DFT results

compound  symmetry  system  theory  remark  result
orthorhombic Ni$_6$TiSc$_5$  #71  -  DFT-r2SCAN  -  ε$_2$ at 3 eV excluding the intraband (Drude) term 14; ε$_2$ at 5 eV excluding the intraband (Drude) term 9.8
orthorhombic Hg$_2$MgS$_3$  #36  n-type conduction  r²SCAN + spin-orbit coupling  -  maximum power factor divided by relaxation time at 300 K 1.6 ×10¹⁰ W/(m K² s); maximum power factor divided by relaxation time at 600 K 4.3 ×10¹⁰ W/(m K² s); maximum power factor divided by relaxation time at 900 K 7.7 ×10¹⁰ W/(m K² s)
monoclinic MoCs$_2$O$_2$S$_2$  #14  -  r²SCAN+rVV10  -  shear modulus G 9.3 GPa; E 23.9 GPa; ν 0.28; crystallographic density D$_x$ 3.85 g cm⁻³; inverse volume compressibility 17.6 GPa; A$_U$ 0.63
rhombohedral Ni$_5$O$_8$  #166  (01$\bar{1}$5) surface  r²SCAN+U  may be polar  surface energy per unit area 1.20 J/m2
BaVN2  Cmce  -  r²SCAN + spin-orbit coupling  The undoped crystal's own electrons and holes change the coefficient by 10 μV/K or more up to 10¹⁸ per cm³ at 300 K, up to 10²⁰ at 600 K and up to 10²¹ at 900 K, and the second set's often at heavier doping and lower temperature too. Those values, of which some even have their sign reversed, hang on the gap, and on giving electrons and holes the same relaxation time. r2SCAN usually makes a gap too narrow  thermopower of the undoped material at 300 K assuming DOS-proportional scattering 497 uV/K; thermopower of the undoped material at 600 K assuming DOS-proportional scattering 207 uV/K; thermopower of the undoped material at 900 K assuming DOS-proportional scattering 67 uV/K
hexagonal AuCoS$_2$  #194  at T = 300 K  DFT-r2SCAN  -  frequency below which phonons contribute 50% of κ$_L$ 93 cm-1; frequency below which phonons contribute 90% of κ$_L$ 228 cm-1
orthorhombic In$_2$BaO$_4$  #62  n-type conduction  HSE06 + spin-orbit coupling  -  thermopower at 300 K for a doping level of 1e+18 cm⁻³ -329 uV/K; thermopower at 300 K for a doping level of 1e+19 cm⁻³ -148 uV/K; thermopower at 300 K for a doping level of 1e+20 cm⁻³ -42 uV/K
SnGeTe2  Pnma  -  DFT-HSE06  -  calculated smallest direct gap 0.96 eV; calculated E$_{gap}$ with SO coupling 0.48 eV; calculated E$_g$^dir (with SOC) 0.85 eV